DFT results

formula  space group  theory  band centre from the Fermi level (filled shells, As 4s) [eV]  electrons per atom (filled shells, As 4p)  band centre from the Fermi level (filled shells, As 4p) [eV]
Y₆GeAs₅  C2/m  r2SCAN meta-GGA  -10.04  3.9  -1.95